| Crystal | Space group | Case | Functional | Remark | Result |
|---|---|---|---|---|---|
| Zn4MnS5 | P3m1 | - | r²SCAN shifted to the HSE06 gap | - | long-wavelength refractive index 2.27; ε∞ 5.17; 589 nm refractive index 2.37; long-wavelength birefringence 0.026; birefringence Δn at 589 nm 0.035; Abbe no. 19 |
| Nb7O17 | C2/c, #15 | - | DFT-r2SCAN | - | shear modulus 63 GPa; E-modulus 164 GPa |
| alpha-Al2O3 | R-3c | C on Al's site next to F on O's site | DFT-HSE06 | C_Al–F_O(-3) has rearranged away from the named sites; C_Al–F_O(-4) can rearrange into a lower defect; C_Al–F_O(-4) has rearranged away from the named sites; C_Al–F_O(-4) may not be converged; C_Al–F_O can rearrange into a lower defect | (3-/4-) transition level above the valence band 6.58 eV; (3-/4-) transition level below the conduction band 1.52 eV |
| Si4Te5Se3 | I-4c2, #120 | antimony substitutional on tellurium (Sb(Te)) | the study of a defect (r²SCAN, against HSE06's band edges) | - | defect formation energy E_f (EF at midgap, most favorable chemical potentials) 1.49 eV |